DFT results

Compound	Symmetry	Theory	Volume of the conventional unit cell [Å³]	Number of atoms in the cell
Na4Zn2CS2	P4/mmm	PET-OMat-S (machine-learned potential)	173.9	9